DFT results

Compound & Symmetry & Theory & T_vis of a 10 nm film [%] & Width of the energy range where the principal components of Re ε differ in sign [eV] & Mean imaginary dielectric constant ε₂ due to interband transitions at wavelengths of 800 to 2500 nm \\
\hline
Ca2Au2Ga & C2/m & r2SCAN & 36 & 0.00 & 40 \\
Ba3O2F & Immm, No. 71 & r2SCAN & 97 & 0.00 & 0.70 \\
LiBi & P4/mmm & r2SCAN & 62 & 1.17 & 9.5 \\